Calculated properties

| formula | symmetry | functional | electron occupation of the 3p subshell per chlorine atom | occupied Cl 3p band center relative to the valence band maximum [eV] |
|---|---|---|---|---|
| K2HgBr2Cl2 | Pbam, no. 55 | r2SCAN+rVV10 | 5.7 | -1.73 |